Simulation summary

crystal	space group	functional	m_e* [m0]
Cs2CoPd2Se4	Fmmm	r2SCAN+rVV10	1.20
SrPb5Se6	C2/m	optPBE-vdW	0.20